Computed values

| Crystal | Space group | Theory | Result |
|---|---|---|---|
| ZrRuSb | F-43m | r²SCAN | formation energy relative to the convex hull 60 meV atom⁻¹; E$_{coh}$ 5.51 eV atom⁻¹; total DOS at the Fermi energy 1.32 per eV per atom; γ$_{bare}$ 9.33 mJ/(mol K²); density ρ 8.29 g/cc; formation enthalpy with spin-orbit coupling -0.661 eV atom⁻¹ |
| HfZr$_{4}$Zn$_{3}$ | P4/mmm, no. 123 | r²SCAN | formation energy relative to the convex hull 24 meV atom⁻¹; E$_{coh}$ 4.42 eV atom⁻¹; total DOS at the Fermi energy 0.67 per eV per atom; γ$_{bare}$ 12.64 mJ/(mol K²); density ρ 7.84 g/cc; formation enthalpy with spin-orbit coupling -0.226 eV atom⁻¹ |
| Sr$_{3}$Ga$_{4}$Sn$_{2}$ | C2/m, no. 12 | r²SCAN | formation energy relative to the convex hull 8 meV atom⁻¹; E$_{coh}$ 3.21 eV atom⁻¹; total DOS at the Fermi energy 0.26 per eV per atom; γ$_{bare}$ 5.49 mJ/(mol K²); density ρ 5.19 g/cc; formation enthalpy with spin-orbit coupling -0.624 eV atom⁻¹ |
| La$_{5}$RhAu$_{2}$ | Pbam, no. 55 | r²SCAN | formation energy relative to the convex hull 13 meV atom⁻¹; E$_{coh}$ 4.69 eV atom⁻¹; total DOS at the Fermi energy 1.01 per eV per atom; γ$_{bare}$ 18.96 mJ/(mol K²); density ρ 8.27 g/cc; formation enthalpy with spin-orbit coupling -0.713 eV atom⁻¹ |
| MnNiRhGe | I-4m2 | r²SCAN | formation energy relative to the convex hull 38 meV atom⁻¹; E$_{coh}$ 4.71 eV atom⁻¹; total DOS at the Fermi energy 0.38 per eV per atom; γ$_{bare}$ 3.56 mJ/(mol K²); density ρ 9.28 g/cc |
| Cu2ZnGeTe3S | Cm | r²SCAN+rVV10 | formation energy relative to the convex hull 61 meV atom⁻¹; E$_{coh}$ 3.34 eV atom⁻¹; total DOS at the Fermi energy 0.013 per eV per atom; γ$_{bare}$ 0.24 mJ/(mol K²); density ρ 5.78 g/cc; formation enthalpy with spin-orbit coupling -0.262 eV atom⁻¹ |
| Y3Co2Sn3 | Cmcm | r²SCAN | formation energy relative to the convex hull 81 meV atom⁻¹; E$_{coh}$ 4.51 eV atom⁻¹; total DOS at the Fermi energy 0.50 per eV per atom; γ$_{bare}$ 9.52 mJ/(mol K²); density ρ 6.85 g/cc; formation enthalpy with spin-orbit coupling -0.560 eV atom⁻¹ |
| BaSrCuGa | R3m, no. 160 | r²SCAN+rVV10 | formation energy relative to the convex hull 33 meV atom⁻¹; E$_{coh}$ 3.08 eV atom⁻¹; total DOS at the Fermi energy 0.78 per eV per atom; γ$_{bare}$ 7.36 mJ/(mol K²); density ρ 4.27 g/cc |
| Ba2Mg3GaGe4 | P-4m2 | r²SCAN | formation energy relative to the convex hull 57 meV atom⁻¹; E$_{coh}$ 3.24 eV atom⁻¹; total DOS at the Fermi energy 0.20 per eV per atom; γ$_{bare}$ 4.7 mJ/(mol K²); density ρ 4.85 g/cc |
| FeIr2 | Cmcm | r²SCAN | formation energy relative to the convex hull 52 meV atom⁻¹; E$_{coh}$ 6.39 eV atom⁻¹; total DOS at the Fermi energy 0.81 per eV per atom; γ$_{bare}$ 5.70 mJ/(mol K²); density ρ 17.91 g/cc; formation enthalpy with spin-orbit coupling -0.094 eV atom⁻¹ |
| Nb$_{7}$Te$_{6}$ | P-1, no. 2 | r²SCAN | formation energy relative to the convex hull 1 meV atom⁻¹; E$_{coh}$ 4.99 eV atom⁻¹; total DOS at the Fermi energy 0.44 per eV per atom; γ$_{bare}$ 13.4 mJ/(mol K²); density ρ 7.59 g/cc; formation enthalpy with spin-orbit coupling -0.470 eV atom⁻¹ |
| SrLaPt2In4 | Amm2 | r²SCAN | formation energy relative to the convex hull 11 meV atom⁻¹; E$_{coh}$ 4.18 eV atom⁻¹; total DOS at the Fermi energy 0.57 per eV per atom; γ$_{bare}$ 10.72 mJ/(mol K²); density ρ 9.25 g/cc; formation enthalpy with spin-orbit coupling -0.833 eV atom⁻¹ |